DFT results

Task: estimate the r²SCAN+rVV10, from the elastic constants result for monoclinic MgSb2Se4 in C2/m, no. 12.
Answer: longitudinal sound speed of a polycrystal 2.90 km/s, shear sound speed of a polycrystal 1.52 km/s and Debye temperature from the elastic constants 157 K